DFT results

orthorhombic SrZnO2(101)/cubic InSb(100) junction by r2SCAN+rVV10 => work of separation 0.937 J/m², shortest film–substrate distance 2.17 Å, interface dipole Δ -1.54 eV
TiV4Mn (C2/m) by r2SCAN meta-GGA => free-carrier plasma frequency 3.14 eV, r.m.s. Fermi speed 2.29 ×10⁵ m/s, ρλ 12.9 ×10⁻¹⁶ Ω m², smallest principal plasma frequency 2.80 eV, maximum plasma energy ħω_p 3.51 eV, resistivity scaling figure of merit ρλ for the best axis 11.2 ×10⁻¹⁶ Ω m²
LaPt6Ge3Si (P-6m2) by r2SCAN meta-GGA => stiffness matrix element C11 262 GPa, stiffness matrix element C12 176 GPa, stiffness matrix element C13 138 GPa, stiffness matrix element C33 251 GPa, stiffness matrix element C44 27.1 GPa
La2GaAl (Amm2) by r2SCAN meta-GGA => ρλ along the worst axis 40.5 ×10⁻¹⁶ Ω m², transport spin polarisation 15 %
Ca2Pd3Ge (R-3m) by r2SCAN meta-GGA => transport spin polarisation Pt (negative for minority spin) 0.00 %, lowest Drude plasma frequency in any crystal direction 3.44 eV, largest principal plasma frequency 5.33 eV, resistivity–mean free path product 21.0 10⁻¹⁶ Ω m², ρλ along the best axis 13.9 10⁻¹⁶ Ω m², (ρλ)_max (worst axis) 28.3 10⁻¹⁶ Ω m²
AgGa5Se8 (P1) by derived from HSE06, and from the study of doping limits (r2SCAN+rVV10, against HSE06's band edges) => doping-limit window width 1.22 eV
Li2UTe3 (C2/m) by r2SCAN+rVV10 => ρλ along the worst axis 845 ×10⁻¹⁶ Ω m², transport spin polarisation 100 %
LaRh3In2 (P6/mmm) by r2SCAN meta-GGA => principal component of the electric field gradient at the lanthanum site 15.9 ×10²¹ V/m², lanthanum electric field gradient (EFG) asymmetry parameter 0.00, magnitude of CQ(La) 79.3 MHz, highest ν_NQR(La) 17.0 MHz, principal component of the electric field gradient at the rhodium site -14.2 ×10²¹ V/m², rhodium electric field gradient (EFG) asymmetry parameter 0.70
A-type thulium monosilicate by r2SCAN meta-GGA (remark: 4f levels left out) => energy above the convex hull 16 meV/atom, calculated density 7.68 g cm⁻³
YTa2N4 (Cmcm) by r2SCAN meta-GGA => ρλ along the worst axis 97.3 ×10⁻¹⁶ Ω m²
RhAsSe (P2_13) by r2SCAN with spin–orbit coupling => spin splitting of the valence band 11 meV, conduction-band spin splitting 23 meV
Ni2RhCu (Cm) by r2SCAN meta-GGA => number of 3d electrons per nickel atom in filled states 8.8, normalized first moment of the occupied Ni 3d projected density of states about EF -2.06 eV, number of 4d electrons per rhodium atom in filled states 8.4, normalized first moment of the occupied Rh 4d projected density of states about EF -3.01 eV, number of 3d electrons per copper atom in filled states 9.7, normalized first moment of the occupied Cu 3d projected density of states about EF -2.87 eV
SrGa2O(BO3)2 (Cm) by the study of doping limits (r2SCAN, against HSE06's band edges) => p-type dopability limit above the valence band edge 1.66 eV
NH4ZnBP2O8 (P-1) by r2SCAN meta-GGA => energy separation between the two highest valence bands 0.02 eV
MgZrZnGa (Pmmm) by r2SCAN meta-GGA => enthalpy of formation -0.4 eV per atom
Cu2NiBr8 (P-1) by r2SCAN+U+rVV10 => energy above the convex hull 74 meV/atom, calculated density 4.69 g cm⁻³